DFT-r2SCAN run on omega-phase Zr finished: superconducting gap Δ = 0.29 meV, relative spread of SC gap values = 39 %, London magnetic penetration depth = 62 nm, superconducting coherence length = 190 nm, Sommerfeld constant γ including the electron-phonon factor (1 + λ) = 3.1 mJ/(K² mol of formula units), N(EF) for both spins = 0.84 per eV per atom; vs observed: Zr (hex, P63/mmc): Sommerfeld coefficient 2.8 mJ/(mol K²)